Simulation summary

crystal	space group	theory	result
ZrAu2Al	P63/mmc	r2SCAN meta-GGA	cell volume 147.8 Å³; number of formula units Z 2
AgSr$_{2}$LiAs$_{2}$	P$\bar{6}$m2	r2SCAN meta-GGA	cell volume 146.3 Å³; number of atoms in the cell 6